DFT results

Compound & Symmetry & System & Functional & Result & measured \\
\hline
BiRuS & P21/c & at 600 K & DFT-r2SCAN & wavenumber below which vibrational modes carry 50% of the heat current 41 cm-1; wavenumber below which vibrational modes carry 90% of the heat current 79 cm-1 & - \\
AuAgK2Se2 & C2/m & cell parameters taken from K2AgAuS2 & DFT-PBEsol & direction-averaged hole mass mh (harmonic mean) 0.663 mₑ; Hill shear modulus 10.04 GPa; E_Hill 26.90 GPa; Poisson's ratio (Voigt–Reuss–Hill average) 0.339; longitudinal sound velocity vl (polycrystalline) 2.688 km/s & - \\
NbC & P6_3/mmc & - & DFT-r2SCAN & bulk elastic modulus 312 GPa & NbC (Fm-3m): bulk modulus = 300 GPa (ultrasonic) \\
Rb2PtF4Cl2 & I4/mmm & - & r²SCAN-L & mean atomic volume 20 Å³/atom & - \\
WNbSrBaO6 & F-43m & - & r²SCAN+U shifted to the HSE06 gap & refractive index in the long-wavelength limit 2.86; high-frequency dielectric constant 8.19; n at 589 nm 1.18; photon energy at which the direct absorption coefficient reaches 1 μm⁻¹ 1.51 eV; computed absorption onset energy minus bandgap 1.27 eV; photon energy at which the direct absorption coefficient reaches 10 μm⁻¹ 1.59 eV & - \\
Mg2HgZnS4 & I-42m & - & DFT-r2SCAN & ΔE(VB1–VB2) 0.00 eV & - \\
Au2Nb & P6/mmm & - & DFT-r2SCAN & real part ε1 of the complex permittivity for 633 nm light -8.2; imaginary part of the relative permittivity at 633 nm 42 & - \\
IrAgCo4 & P4/mmm & - & DFT-PBEsol & DOS within ~0.2 eV of EF 1.245 states/eV per atom; DOS spin polarization near EF -33.06 %; maximum local spin moment 1.661 Bohr magnetons & - \\
NbAm2KO6 & C2/m & - & DFT-r2SCAN & magnitude of the Am spin magnetic moment with spin-orbit coupling 5.22 Bohr magnetons & - \\
B20 RhSi & P213 & - & DFT-r2SCAN & ratio of absorption cross-section to particle volume for a small sphere suspended in water at wavelengths of 400 to 700 nm 8.9 μm²/μm³; ratio of absorption cross-section to particle volume for a small sphere suspended in water at wavelengths of 700 to 1350 nm 5.8 μm²/μm³ & - \\
BeZnSe2 & Cm & p-type transport & HSE06 with spin–orbit coupling & peak relaxation-time-normalized power factor at room temperature with S at least 100 μV K⁻¹ in absolute value 5.5 ×10¹⁰ W/(m K² s); peak relaxation-time-normalized power factor at 600 K with S at least 100 μV K⁻¹ in absolute value 23 ×10¹⁰ W/(m K² s) & - \\
Mo3TiS6Te2 & P3m1 & - & rMS-RPBEl & DOS within ~0.4 eV of EF 0.222 states/eV per atom & - \\